| Formula | Symmetry | System | Method | Remark | Result |
|---|---|---|---|---|---|
| KPS$_{4}$Sn | #14 | sulfur vacancy, atomic position 4e: 0.13, 0.08, 0.93 | r²SCAN with HSE06 band edges | further charges may be stable | E$_{ZPL}$ (electron capture, initial charge +2) 1.85 eV; d$_{FC}$ (electron capture, initial charge state +2) 1.09 eV; average vibrational quantum for electron capture by a centre of charge +2 21 meV; lower-bound Huang-Rhys factor for capture of an electron by the defect with charge +2 52.2; classical ΔE$_{b}$ for nonradiative electron capture at charge +2 0.13 eV; peak photon energy emitted if electron capture by the +2 charge state is radiative 0.76 eV |
| BaSiF$_{6}$(10-10) on top of Ag$_{2}$BaGeS$_{4}$(001) | - | - | r²SCAN+rVV10 with HSE06 band edges | - | valence-band edge of the film above that of the substrate -5.63 eV; conduction-band edge of the film above that of the substrate 3.06 eV |
| Zn4Se3S | R3m | Se on Zn's site, site 3a at 0 0 0 | r²SCAN with HSE06 band edges | further charges may be stable | luminescence band width at room temperature for capture of a hole by the defect with charge -2 0.45 eV |
| magnesium mercury sulfide Mg$_{4}$HgS$_{5}$ | #36 | - | r²SCAN+rVV10 | - | formation energy from the elements -1.36 eV atom⁻¹ |
| Hf-Co-Zn compound Hf$_{3}$Co$_{4}$Zn | #166 | - | r²SCAN | - | magnetic moment 0.27 Bohr magnetons per atom |
| Ca3Ag4I10 | P-1 | (001) surface | r²SCAN | perhaps lowered by a distortion | specific surface energy 0.17 J/m2 |
| Ba-Sc-Ni compound BaSc$_{2}$Ni$_{9}$ | #166 | - | r²SCAN | - | density of states at the Fermi level 0.85 per eV per atom |
| Dy2CuB8O16 | P21/c | - | r²SCAN+U | 4f levels left out | energy above the convex hull 22 meV per atom; density 4.59 g/cm³; total moment (4f moments not included) 1 μB per formula unit |